Computed values

* Sn₂S₃Se (Cm, no. 8), 2D sheet, 2L: HSE06@PBE (remark: doubtful) surface electron affinity 5.23 eV
* NaBS₂ (R3̄c, no. 167), (101̄1) facet, outermost layer S, subsurface BS, from the bulk band edges: HSE06 surface electron affinity 3.03 eV
* Ag2HgSiSe4 (I-42m), (100) surface, 14.6 Å film: r2SCAN surface electron affinity 5.32 eV
* SnZnCs₂Te₄ (I4̄2m, no. 121), (100) facet, thickness t = 4.5 Å: HSE12s+SOC surface electron affinity 3.29 eV
* Sc₂Te₃ (Immm, no. 71), (001) facet, outermost layer half a layer of Te, subsurface Sc, from the bulk band edges: HSE06 surface electron affinity 5.02 eV
* SnHgAg₂Te₂Se₂ (C2, no. 5), (001) facet, outermost layer half a layer of Hg, subsurface Te, from the bulk band edges: r2SCAN+rVV10 surface electron affinity 5.01 eV
* Bi5Sb7 (Cm), (010) surface, 19.9 Å film: PBEsol surface electron affinity 4.06 eV
* AgLaCs₂I₆, thin film exposing the (101̄0) face, approximately 7 Å thick, with Br on the outermost I sites: r2SCAN electron affinity 2.11 eV
* 3R-RhCuO₂, (011̄5) facet, outermost layer half a layer of Cu, subsurface RhO₂, from the bulk band edges: r2SCAN surface electron affinity 3.83 eV
* TaCa₂N₃ (Cmc2₁, no. 36), (010) facet, outermost layer N, subsurface Ca₂Ta, from the bulk band edges: HSE06 surface electron affinity 0.20 eV
* CuRb₂Br₃ (Pnma, no. 62), (100) facet, outermost layer Rb, subsurface Br and Br, from the bulk band edges: HSE06 surface electron affinity 1.02 eV
* NiZnP₄O₁₂ (C2/c, no. 15), (100) facet, outermost layer O, subsurface O and O, from the bulk band edges: r2SCAN+U surface electron affinity 4.26 eV
* CaSrO₂ (R3̄m, no. 166), (101̄7) facet, outermost layer half a layer of Sr, subsurface O, from the bulk band edges: HSE06 surface electron affinity -0.88 eV
* Zr₃PtSr₄O₁₂ (P1̄, no. 2), (001) facet, outermost layer Sr₂O₂, subsurface 2 O, from the bulk band edges: HSE06 surface electron affinity 0.90 eV
* GaLiCl₄ (P2₁/c, no. 14), (100) facet, outermost layer Cl, subsurface Li, from the bulk band edges: HSE06 surface electron affinity 2.74 eV
* Cd₂MgTe₃ (Cc, no. 9), (331̄) facet, outermost layer Cd2MgTe3, subsurface Cd2MgTe3, from the bulk band edges: HSE06 surface electron affinity 3.83 eV